Within r2SCAN, MgAu2O4 [I41/a] is found to have a formation energy of -0.97 eV per atom.
Within r2SCAN, KBeB3N4 [Pmc21] is found to have a formation energy of -1.25 eV per atom.
TiGe2O6 [P312] (non-spin-polarized) was studied in r2SCAN+rVV10, where its formation energy equals -2.24 eV per atom.
Within PBE, magnesium telluride (MgTe) [F-43m] is found to have a formation energy of -0.88 eV per atom. Experiment gives MgTe (wurtzite (B4), P63mc) a formation enthalpy of -208 kJ/mol (298 K).
Tb2Ni3Sb4 [P-4m2] was studied in r2SCAN, where its formation energy equals -0.65 eV per atom.
Within r2SCAN, LiEuMgF5 [Amm2] is found to have a formation energy of -3.72 eV per atom.
tetradymite-type Sb2SeTe2 was studied in PET-OMAD-S (machine-learned potential) (remark: doubtful: it includes the strain energy of another functional's geometry), where its formation energy equals -0.19 eV per atom.
strontium hydroxide fluoride (Sr(OH)F) [P1] was studied in r2SCAN+rVV10, where its formation energy equals -2.82 eV per atom.
AcCuSn [P6_3/mmc] was studied in r2SCAN, where its formation energy equals -0.63 eV per atom.
mercury(II) selenide (HgSe) [P4_2/m] was studied in r2SCAN+rVV10, where its formation energy equals -0.20 eV per atom. When HgSe (F-43m) is measured, the formation enthalpy is -10.35 kcal/mol, or -0.2244 eV/atom (298 K).
In4As3Sb [I-42m] was studied in PBEsol, where its formation energy equals -0.16 eV per atom.
Within r2SCAN+rVV10, K2Mo3As3 [P-6m2] is found to have a formation energy of -0.42 eV per atom.